Mg4Au5Al (P4/mmm)
functional: r2SCAN meta-GGA
modulus of rigidity (G): 33.0 GPa
Young's modulus: 89.2 GPa
Poisson ratio: 0.35
mass density: 10.7 g cm⁻³
K: 99.4 GPa
A^U: 2.2

CdMgO2 (P63/mmc)
functional: DFT (PBEsol)
minimum optical phonon frequency ω_min at the Γ point (imaginary modes negative): -149.0 cm^-1

PtTe5 (P2/m)
functional: r²SCAN+rVV10
remark: metallic, and in good metals electrons carry most of the heat
ratio of bulk to shear moduli (K/G): 1.66
P-wave velocity VP: 3.11 km/s
shear wave velocity: 1.80 km/s
average acoustic velocity: 1.99 km/s
Debye temperature (ΘD): 193 K
minimum lattice thermal conductivity: 0.39 W/m-K

wurtzite-stannite Cu2ZnSiSe4
functional: DD-r²SCANH with spin-orbit coupling
computed band gap: 1.71 eV
measured: band gap = 2.2 eV (orthorhombic, wurtzite-derived)